Simulation summary

compound, space group, system, method, longest distance from K to its first shell of neighbours [Å], mean transverse strain [%]
CsF5K2Rb2, C2/m, uniaxial strain ∥ [001]: -2%, DFT (r2SCAN), 2.795, 0.709